Within HSE, Zn₂Ba₂F₉ (Pnma) is found to have a maximum absolute local magnetic moment on F (atomic-sphere integration) of 0.19 μB and a maximum absolute local magnetic moment on Zn (atomic-sphere integration) of 0.16 μB.
SrGaUO5 (C2/c) was studied in HSE, where its maximum absolute local magnetic moment on U (atomic-sphere integration) equals 0.88 μB.
Within HSE, C₁₀H₁₂Br₄CuN₂ (C2/c) is found to have a maximum absolute local magnetic moment on Cu (atomic-sphere integration) of 0.59 μB.
Cu₃Bi₄BaO₁₂ (Im3̄) was studied in HSE, where its maximum absolute local magnetic moment on Cu (atomic-sphere integration) equals 0.69 μB.
Mn2GeI6 (P-31m) was studied in HSE, where its maximum absolute local magnetic moment on Mn (atomic-sphere integration) equals 4.63 μB.
Within HSE, PdHg₂TlBr₈ (P1̄) is found to have a maximum absolute local magnetic moment on Tl (atomic-sphere integration) of 0.21 μB and a maximum absolute local magnetic moment on Br (atomic-sphere integration) of 0.13 μB.
Within HSE, Sc₅CSe₄ (I4/m) is found to have a maximum absolute local magnetic moment on Sc (atomic-sphere integration) of 0.11 μB.
Within HSE, TlHg2MnCl8 (P-1) is found to have a maximum absolute local magnetic moment on Mn (atomic-sphere integration) of 3.71 μB.
TlU(PO4)2 (P-3m1) was studied in HSE, where its maximum absolute local magnetic moment on U (atomic-sphere integration) equals 0.88 μB.
NbNaRb₂OF₅ (I4mm) was studied in HSE, where its maximum absolute local magnetic moment on Nb (atomic-sphere integration) equals 0.39 μB.
NiMg₂Tl₃F₉ (P3̄m1) was studied in HSE, where its maximum absolute local magnetic moment on Ni (atomic-sphere integration) equals 1.78 μB.
Within HSE, K₂Rb₂F₅ (Cmce) is found to have a maximum absolute local magnetic moment on F (atomic-sphere integration) of 0.25 μB.